Computed values

(110) NiRh2Ge surface (space group Fm-3m, No. 225), 6.2 Å thick | PBEsol+DMFT | largest lasting magnetic moment of any d shell in the paramagnetic regime 0.745 μ_B | max. instantaneous d moment 1.203 μ_B